- MnP-type IrSi in Pnma, No. 62: GGA-PBEsol compression modulus 236 GPa
- Ti5V in Amm2: r²SCAN compression modulus 107 GPa
- MgPd5Te in P4/mmm: GGA-PBEsol compression modulus 146 GPa
- Ti$_2$O in Cmcm, No. 63: r²SCAN compression modulus 187 GPa
- VBaCsSe$_4$ in Pnma, No. 62: r²SCAN compression modulus 13 GPa
- NbBS in R$\bar{3}$m, No. 166: r2SCAN+rVV10 compression modulus 83 GPa
- Ag$_3$AuSc$_2$ in P4mm, No. 99: PET-OMat-S (machine-learned potential) compression modulus 93 GPa
- TiKRbCl$_6$ in I$\bar{4}$, No. 82: PET-OMAD-S+D3(BJ) (machine-learned potential) compression modulus 21 GPa
- UB2C in Pmma: r²SCAN compression modulus 183 GPa
- CuRuZr$_4$ in Cmmm, No. 65: r²SCAN compression modulus 131 GPa
- ZnPb$_3$S$_4$ in P4/mmm, No. 123: PET-OMat-S (machine-learned potential) compression modulus 45 GPa
- Al$_5$CuRe$_8$ in P4/mmm, No. 123: r²SCAN compression modulus 251 GPa